Compound & Space group & Functional & Remark & Result \\
\hline
CrNi3S4 & P-43m, No. 215 & PBEsol & - & cell volume V (8 atoms) 134.7 Å³; volume per atom 16.83 Å³ \\
WSeTe & P63mc, No. 186 & rev-vdW-DF2 & - & unit cell volume (Z = 2) 137.2 Å³; volume per atom 22.87 Å³ \\
In2O2(TeO3) & P21/c & r2SCAN & - & unit cell volume (Z = 4) 470.1 Å³; volume per atom 14.69 Å³ \\
MoMn2Ga & P4/mmm, No. 123 & PBEsol & - & volume of the conventional unit cell 50.21 Å³; number of atoms in the cell 4 \\
C14 Be2V & P63/mmc, No. 194 & PBEsol & - & volume of the unit cell (12 atoms) 113.8 Å³ \\
FePt2Co & Pmmm & HISS & doubtful: the cell isn't fully relaxed & conventional cell volume (Z = 1) 57.78 Å³ \\
Cs2Hg3Zr2S8 & P-1, No. 2 & HSE06 & - & unit cell volume 470.8 Å³; number of atoms in the cell 15 \\
ScFeBC & P4/nmm, No. 129 & r2SCAN & - & volume of the unit cell 87.20 Å³; number of formula units Z 2 \\
half-Heusler YNiBi & F-43m & r2SCAN & - & unit cell volume (Z = 4) 268.3 Å³; volume per atom 22.36 Å³ \\
dizirconium carbide & P-3m1, No. 164 & HSE06 & - & cell volume 51.91 Å³; number of atoms in the cell 3 \\
Ca3MnO4 & C2/m, No. 12 & r2SCAN & - & conventional cell volume 207.5 Å³; number of formula units Z 2; volume per atom 12.97 Å³ \\
Y2Ga2I & P63/mmc & r²SCAN+rVV10 & - & conventional cell volume (10 atoms) 243.5 Å³ \\
Sc3BiAs4O16 & P2, No. 3 & HSE06 & - & cell volume V 270.7 Å³; number of atoms in the cell 24 \\
AlGa5As6 & P31m, No. 157 & PET-OMAD-S (machine-learned potential) & - & unit-cell volume (Z = 1) 273.1 Å³ \\
As2Se2S & R-3m & HSE06+D3 & - & cell volume V (hexagonal axes) 311.4 Å³; number of formula units Z 3 \\
Sn3VMo3SbO16 & Cmm2, No. 35 & r2SCAN & - & volume of the conventional unit cell 557.3 Å³; number of formula units Z 2; volume per atom 11.61 Å³ \\